[r2SCAN + spin-orbit coupling] infinite-layer SrFeO2 (space group P4/mmm, no. 123): mL(Fe) with spins along the c direction = 0.011 μ_B, mL(Fe) with spins along the a direction = 0.042 μ_B
[r2SCAN + spin-orbit coupling] TaCrGa intermetallic (space group Imma, no. 74): mL(Cr) with spins along the c direction = -0.050 μ_B, mL(Cr) with spins along the a direction = -0.044 μ_B